DFT results

| compound | symmetry | functional | remark | result |
|---|---|---|---|---|
| lithium orthosilicate | Cm | r2SCAN meta-GGA | - | net magnetic moment 0.00 μB per formula unit |
| NaN3 | Pa-3 | r2SCAN meta-GGA | - | total magnetization 0.00 μB per formula unit |
| SrAlSnH | P63mc | r2SCAN meta-GGA | - | total magnetic moment 0.00 μB/formula unit |
| Mn2FeAl3 | P4/mmm | GGA-PBEsol | - | total magnetic moment 0.00 μB per formula unit |
| CsAu3S2 | P-3m1 | HSEsol | - | total magnetic moment per formula unit 0.00 μB |
| In5Al7O18 | P2221 | HSE06 hybrid DFT | - | net moment per formula unit 0.00 μB |
| KMoTl2F6 | Fm-3m | LAK | - | total magnetic moment per formula unit 3.0 μB |
| CuCrTiS4 | Imma | GGA-PBEsol | other calculations of this phase find no net moment | net magnetic moment 2.90 μB per formula unit |
| TiVCl4 | P2/c | r2SCAN+rVV10 | the magnetic order is undecided | total spin moment per formula unit 1.00 μB |
| Rb2LuInF6 | R3 | r2SCAN+rVV10 | - | net magnetic moment 0.00 μB per formula unit |
| La4FeSb2Se10 | Pbcm | revPBE+D3 | D3 may have made this false; in its own antiferromagnetic order | net magnetic moment 0.00 μB per formula unit |
| Cu2PtZrO5 | Pnma | r2SCAN meta-GGA | - | net magnetic moment 0.00 μB/formula unit |
| Mg4Te3Se | Pmn21 | r2SCAN+rVV10 | - | magnetic moment per formula unit 0.00 μB |
| Mn(SO4)F | P-1 | r2SCAN+U | - | magnetic moment per formula unit 4.00 μB |
| Gd3IO8 | Cmcm | r2SCAN meta-GGA | - | total magnetization 0.00 μB per formula unit |
| K4Np3MoO12 | Im-3m | r2SCAN meta-GGA | - | total spin moment per formula unit 3.0 μB |
| VH4O2Cl2 | C2/m | DFT-LDA | not the ground state | total spin moment 3.00 μB per formula unit |
| Pt2FeCo | Imm2 | DFT-LDA | - | total spin moment 5.28 μB/formula unit |
| ThGe2 | Cmmm | r2SCAN meta-GGA | - | total magnetic moment 0.00 μB per formula unit |
| YCo2Al | Pmma | r2SCAN meta-GGA | the magnetic order is undecided | net moment per formula unit 3.25 μB |
| Pd2Ag3Au4 | C2/m | r2SCAN+rVV10 | - | total magnetic moment per formula unit 0.00 μB |
| ZrCrSe4 | P2/m | vdW-DF-C09 | - | total magnetic moment per formula unit 2.28 μB |
| Ga15AlHfSn7O40 | P1 | r2SCANh | - | net magnetic moment 0.00 μB per formula unit |
| KFeI4 | I222 | r2SCAN+rVV10 | - | total magnetic moment per formula unit 0.00 μB |